First-principles data

| Formula | Space group | System | Theory | Remark | Result |
|---|---|---|---|---|---|
| O20RhRu4Sr10 | I4/m, No. 87 | - | r²SCAN | - | saturation magnetisation μ_0M_s 0.22 T; spin polarization P at the Fermi energy -71 % |
| Cs2F6GaLi | P-3m1, No. 164 | - | r²SCAN | - | electron Fröhlich coupling constant 5.41; electron-polaron binding energy Eb 171 meV; electron polaron effective mass 2.6 m₀; Fröhlich α (holes) 33.7; mean polar LO phonon energy 29 meV |
| Cl6K2TiTl | P-1, No. 2 | - | r²SCAN+U+rVV10 | - | electron effective mass 5.20 m₀ |
| CdMg2Te5Zn2 | I-4m2, No. 119 | Al incorporated on the Zn sublattice (Al_Zn), Δμ at the growth limit of lowest defect ΔHf | r²SCAN+rVV10 with HSE06 band edges | further charges may be stable | defect formation energy at mid-gap 0.08 eV |